DFT results

When Au2PdSn (#119) is calculated with GGA-PBEsol, the lowest zone-center optical phonon frequency (negative if imaginary) is 59.27 cm^-1. When the (111) surface of Cs2HfI6 (Fm-3m) (ending in CsI3 over Hf, from the bulk band edges) is calculated with r2SCAN+rVV10, the CBM depth below vacuum is 3.3 eV. When HfRuGe2 (Pbam) is calculated with r²SCAN, the DOS at the Fermi level (SOC included) is 0.37 per eV per atom. When LiCuUS4 (#44) is calculated with r2SCAN shifted to the HSE06 gap, the na(589 nm) is 2.76, the refractive index n along [010] at λ = 589 nm is 3.21 and the refractive index along the c axis at 589 nm is 3.21. When Sr2Ag4ZnGa3 (#115) is calculated with r²SCAN, the spectral width of the hyperbolic regime is 0.00 eV and the average imaginary part of the interband relative permittivity (800–2500 nm) is 36. When MnAu5Bi (P4/mmm) is calculated with r2SCAN + spin-orbit coupling, the magnetocrystalline anisotropy energy per unit volume is -0.56 MJ/m³ and the magneto-crystalline anisotropy energy E_MCA is -0.49 meV per magnetic atom. We ran r2SCAN+rVV10 on Ba3PrInS6 (#167) and found that its atomic volume is 27 A^3/atom. When Bi2SeS2 (R-3m) is calculated with r2SCAN+rVV10, the mean Bader atomic volume of bismuth is 23.0 Å^3, the mean Bader atomic volume of selenium is 29.6 Å^3 and the mean Bader atomic volume of sulfur is 30.0 Å^3. When CaAu2F12 (C2) is calculated with r²SCAN (remark: signs depend on the cell's orientation), the second-order NLO tensor element d22 is -0.14 pm/V, the second-order NLO tensor element d16 is 0.09 pm/V, the second-order NLO tensor element d23 is 0.07 pm/V and the second-order NLO tensor element d14 is 0.04 pm/V. We ran LDA+SOC on Th2P2Se (P-3m1) and found that its theoretical band gap Eg is 0.0 eV. When ScIn2NpO8 (#65) is calculated with r²SCAN, the ΔE(VB1–VB2) is 0.20 eV. We ran GGA-PBEsol on CuPtSb (#216) (remark: doubtful: differences from other cells or methods may come from unequal k-meshes, smearings or other settings) and found that its room-temperature resistivity is 37 μΩ-cm. We ran r²SCAN on LaMgCuSi2 (#119) and found that its bulk modulus is 86 GPa. When C6H14Mo2N2O8S4Zn (P21) is calculated with r2SCAN+rVV10, the theoretical band gap Eg is 2.7 eV. When Ba5Ho8Zn4O21 (#87) is calculated with r²SCAN, the 298 K rms displacement ⟨u_c²⟩^(1/2) of oxygen atoms is 0.082 Å and the u_rms,⊥c(O, 298 K) is 0.083 Å. When YNbPt6 (#123) is calculated with r²SCAN, the ε″ (interband, 0.5 eV) is 20, the ε″ (interband, 0.75 eV) is 22, the ε″ (interband, 1 eV) is 31, the ε″ (interband, 1.25 eV) is 32, the ε″ (interband, 1.5 eV) is 32 and the ε″ (interband, 2 eV) is 35. We ran r²SCAN on an YCuZnAsP(01-12) slab (#156) and found that its E_surf is 0.7 J m-2. We ran r2SCAN with HSE06 band edges on substitutional Tb on the La site (TbLa) in Li5La5Si4N12 (#117) (8i site, fractional coordinates 0.12, 0.88, 0.27, growth regime where this defect forms most readily) and found that its formation energy for EF in the middle of the band gap is 0.24 eV. When A7 elemental antimony is calculated with rVV10, Reuss's bound, as under hydrostatic pressure, the bulk modulus is 32 GPa. In experiments on it, the bulk modulus is 40.43 GPa (298 K, isothermal). When chalcopyrite silver aluminum ditelluride is calculated with r2SCAN+rVV10 and r2SCAN, the average LO phonon energy is 30 meV. We ran HSE on cesium bisulfide (#11) and found that its theoretical band gap Eg is 4.3 eV. We ran HSE on HfMoWC2 (#160) (fixed HfTiWC2 cell) and found that its theoretical band gap Eg is 0.0 eV. When Y2AlInO6 (#8) ((100) in-plane biaxial strain of -3%) is calculated with PET-MAD-S 1.6 (machine-learned potential), the lowest zone-center optical phonon frequency (negative if imaginary) is 89.07 cm^-1. When WMoO4 (#65) (ε_[001] = -1.5%, uniaxial) is calculated with r2SCAN-L, the density of electronic states g(E) within roughly 0.2 eV on either side of the Fermi level is 0.292 states/eV per atom, the elastic strain energy is 3.299 meV per atom and the uniaxial tensile stress (negative in compression) is -6.261 GPa. We ran r2SCAN+rVV10 with HSE06 band edges on Zn on In's site in Zn3In2Se6 (R3) (site 3a at 0 0 0.5) and found that its ε(−/0) − Ev is 0.06 eV and its Ec − ε(−/0) is 1.82 eV. We ran r2SCAN+rVV10 on the (101) surface of In3GaSb4 (I-42m) (ending in Sb over In) and found that its workfunction is 4.6 eV. When HfTa2 (P63/mmc) is calculated with r²SCAN, the superconducting gap Δ is 1.4 meV, the relative spread of SC gap values is 47 %, the λL is 89 nm, the SC coherence length (ξ) is 16 nm, the γ (with electron-phonon mass enhancement) is 25 mJ/(K² mol of formula units) and the spin-summed density of states at the Fermi energy is 1.68 per eV per atom. We ran r²SCAN on ferruccite (sodium borofluoride) (#63) (at a pressure of 1.5 GPa) and found that its lowest zone-center optical phonon frequency (negative if imaginary) is 37.72 cm^-1. When Hf2ZrNiIr2Al3 (#38) is calculated with r²SCAN, the magnitude of the Zr quadrupole coupling constant is 29.0 MHz, the highest ν_NQR(Zr) is 8.58 MHz, the EFG Vzz (Ni) is 2.81 ×10²¹ V/m², the (Vxx − Vyy)/Vzz at the Ni site is 0.19, the magnitude of the Ni quadrupole coupling constant is 11.0 MHz and the highest ν_NQR(Ni) is 5.54 MHz. We ran HSE on LaSmNI2Br (#12) (remark: 4f levels left out) and found that its theoretical band gap Eg is 2.4 eV. When Ac2NpPuN6 (#14) is calculated with r²SCAN, the effective valence band density of states (300 K) is 1.9e+20 per cm³, the spacing between the uppermost valence band and the next one of like spin is 0.00 eV and the E_VBM − E_VBM(opposite spin) is 0.25 eV. We ran PBE0 on a Sc–Mg defect pair (ScHf–MgHf) in o-hafnium(IV) oxide (#29) and found that its pairing energy ((Mg_Hf-Sc_Hf)^{3-} formed from Mg_Hf^{2-} + Sc_Hf^{-}, energy cost of separating the pair) is -0.28 eV.